Simulation summary

HSE06 predicts that lithium on the zinc site (LiZn) in RbZn2(BO3)Cl2 (R32) (remark: further charges may be stable) has a (0/1−) level relative to the valence band maximum of 1.01 eV and a (0/1−) level's depth below the conduction band minimum of 4.60 eV. r2SCAN+U gives Sr3CrSbO7 (I4mm) a magnetic moment per atom of 0.00 μB/atom. r2SCAN+SOC predicts that holes in half-Heusler ScPtSb (F-43m) (remark: The undoped crystal's own electrons and holes change the coefficient by 10 μV/K or more up to 10¹⁸ per cm³ at 600 K and up to 10¹⁹ at 900 K, and the second set's often at heavier doping and lower temperature too. Those values hang on the gap, and on giving electrons and holes the same relaxation time. HSE06 gives these bands a gap of 0.79 eV) has a thermopower at 900 K for a doping level of 1e+18 cm⁻³ of 185 uV/K, a thermopower at 900 K for a doping level of 1e+19 cm⁻³ of 313 uV/K, a thermopower at 900 K for a doping level of 1e+20 cm⁻³ of 202 uV/K and a thermopower at 900 K for a doping level of 1e+21 cm⁻³ of 79 uV/K. Experimentally, ZrN (cubic rocksalt, Fm-3m) has a bulk modulus of 249 GPa. r2SCAN+rVV10 predicts that zirconium(III) nitride (P63/mmc) has a bulk modulus B_0 of 265 GPa. r²SCAN gives NaCd2AlS4 (I-42m) a lowest optical phonon frequency at Γ (imaginary shown as negative) of 62.81 cm^-1, an average high-frequency dielectric constant of 4.557, a mean long-wavelength refractive index of 2.135 and an extraordinary minus ordinary refractive index of -0.031. r2SCAN+rVV10 predicts that sodium tin tribromide (Cmc21) has a m_h* (∥ a) of 1.0 m_e, a m_h* along c of 1.4 m_e and a hole effective mass along b of 9.8 m_e. r²SCAN gives Ba3SbO6 (P21/c) a principal EFG component V_zz at the Sb site of -3.39 ×10²¹ V/m², a quadrupole asymmetry parameter for antimony of 0.53, a modulus of the antimony nuclear quadrupole coupling e²Qq/h of 44.5 MHz and a highest pure quadrupole resonance frequency of antimony of 12.7 MHz. HSE06 predicts that Ca4BiSbS (Cmcm) has a theoretical band-gap energy of 1.38 eV.